Calculated properties

formula	symmetry	functional	remark	unit cell volume [Å³]	number of formula units Z
orthorhombic Fe3Cu	Pmm2, No. 25	DFT-LDA	doubtful	40.54	1